According to r²SCAN+rVV10, amorphous silicon aluminum boron oxynitride (Al/(Si+Al+B) = 0.25, B/(Si+Al+B) = 0.15, N/(N+O) = 0.42) (remark: a learned potential made the glass) has a vibrational entropy (300 K) of 1.42 k_B per atom and a ZPE of 108 meV atom⁻¹. At the r²SCAN+rVV10 level, a-Sb₀.₅₅Te₀.₃₅Se₀.₁ (remark: a learned potential made the glass) shows a vibrational entropy (300 K) of 5.92 k_B per atom and a ZPE of 17.8 meV atom⁻¹. At the r²SCAN level, Co–B amorphous alloy (70 at.% Co and 30 at.% B) (remark: a learned potential made the glass) shows a vibrational entropy (300 K) of 2.73 k_B per atom and a ZPE of 55.2 meV atom⁻¹. According to r²SCAN+rVV10, amorphous Ge22Sb9Te45Se24 (remark: a learned potential made the glass) has a vibrational entropy (300 K) of 5.52 k_B per atom and a ZPE of 21.8 meV atom⁻¹. At the r²SCAN level, amorphous Fe65B24Ni11 (remark: a learned potential made the glass) shows a vibrational entropy (300 K) of 2.93 k_B per atom and a ZPE of 50.5 meV atom⁻¹. At the r²SCAN+rVV10 level, a-Ge₀.₃₃Te₀.₄₉S₀.₁₈ (remark: a learned potential made the glass) shows a vibrational entropy (300 K) of 5.11 k_B per atom and a ZPE of 26.1 meV atom⁻¹. At the r²SCAN+rVV10 level, a-Al₀.₅₆Si₀.₄₄O₁.₇₂ (remark: a learned potential made the glass) shows a vibrational entropy (300 K) of 1.65 k_B per atom and a ZPE of 97.4 meV atom⁻¹. At the r²SCAN+rVV10 level, a-Ge₀.₂₃Sb₀.₂₃Te₀.₅₄ (remark: a learned potential made the glass) shows a vibrational entropy (300 K) of 5.82 k_B per atom and a ZPE of 18.6 meV atom⁻¹. According to r²SCAN+rVV10, a-Ge₀.₂₃Te₀.₄₄Se₀.₃₃ (remark: a learned potential made the glass) has a vibrational entropy (300 K) of 5.40 k_B per atom and a ZPE of 23.2 meV atom⁻¹. At the r²SCAN+rVV10 level, a-Zr₀.₅Bi₀.₂₅Ti₀.₂₅O₁.₈₈ (remark: a learned potential made the glass) shows a vibrational entropy (300 K) of 2.47 k_B per atom and a ZPE of 65.5 meV atom⁻¹. At the r²SCAN+rVV10 level, a-Al₀.₈₈Ti₀.₁₂O₁.₅₆ (remark: a learned potential made the glass) shows a vibrational entropy (300 K) of 1.60 k_B per atom and a ZPE of 89.4 meV atom⁻¹. At the r²SCAN+rVV10 level, a-Ta₀.₅₇La₀.₄₃O₂.₀₇ (remark: a learned potential made the glass) shows a vibrational entropy (300 K) of 2.72 k_B per atom and a ZPE of 64.3 meV atom⁻¹. At the r²SCAN level, Co₀.₆₃Zr₀.₁₅B₀.₂₂ amorphous alloy (remark: a learned potential made the glass) shows a vibrational entropy (300 K) of 3.09 k_B per atom and a ZPE of 48.6 meV atom⁻¹. According to r²SCAN+rVV10, a-Ga₀.₄₃Ge₀.₃Zn₀.₂₇O₁.₅₂ (remark: a learned potential made the glass) has a vibrational entropy (300 K) of 2.41 k_B per atom and a ZPE of 71.1 meV atom⁻¹. At the r²SCAN+rVV10 level, amorphous Zr90Ta10 oxide (remark: a learned potential made the glass) shows a vibrational entropy (300 K) of 2.27 k_B per atom and a ZPE of 68.7 meV atom⁻¹. At the r²SCAN+rVV10 level, amorphous As22Ge14Se64 (remark: a learned potential made the glass) shows a vibrational entropy (300 K) of 4.92 k_B per atom and a ZPE of 27.4 meV atom⁻¹.